| Crystal | Space group | System | Functional | Static dielectric constant |
|---|---|---|---|---|
| Cs3RbTe2 | #115 | -1.5% biaxial strain in the (001) plane | r²SCAN+D3(BJ) | 6 |
| MgRhF6 | R-3 | - | PBEsol+U | 6 |